Task: estimate the r²SCAN result for zircon-type holmium phosphate (T = 600 K).
Answer: κ_L,a 6.9 W/m-K, lattice thermal conductivity κ_l in the b direction 6.9 W/m-K and phonon thermal conductivity parallel to c 9.3 W/m-K

Q: What does r²SCAN give for Ba4Co3O12Y [C2/m, monoclinic]?
A: The net spin moment is 0.20 Bohr magnetons per atom.

Q: What does r²SCAN give for Mg5VRh6 [Cmmm]?
A: The width of the hyperbolic region is 0.00 eV and the average interband ε₂ between 800 and 2500 nm is 33.

Q: What does r2SCAN+rVV10 give for HI3Li [P-1, triclinic]?
A: The Bader partial charge averaged over Li sites is 0.90 e, the Bader partial charge averaged over H sites is 0.01 e and the Bader partial charge averaged over I sites is -0.30 e.

Task: estimate the r²SCAN result for AuGa4Ir3Y2 [P-4m2, tetragonal].
Answer: per-atom electron population of the occupied Y(4d) states 1.9, DOS-weighted average of E − E_F over occupied Y 4d states -2.94 eV, per-atom electron population of the occupied Ir(5d) states 8.1, DOS-weighted average of E − E_F over occupied Ir 5d states -2.74 eV, per-atom electron population of the occupied Au(5d) states 9.5 and DOS-weighted average of E − E_F over occupied Au 5d states -5.60 eV

Q: What does r²SCAN give for the S4Sc6Zn (130) surface [Cmcm, orthorhombic]?
A: The r2SCAN molecular adsorption energy of NH3 is -1.02 eV.

Task: estimate the GGA-PBEsol result for Pb substituting for Sb in a sheet of Sb2Te3 (25% Pb).
Answer: calculated largest eigenvalue gap in the neighborhood of the Fermi level 0.718 eV and calculated occupied-unoccupied gap 0.000 eV

Task: estimate the r2SCAN+rVV10 result for ZnIn2Te2Se2 [C2] (at 300 K).
Answer: cutoff frequency for 50% of the phonon heat transport 31 1/cm and cutoff frequency for 90% of the phonon heat transport 61 1/cm